[r2SCAN meta-GGA] MgO4Ti2 (space group No. 227): unit-cell volume (56 atoms) = 612.1 Å³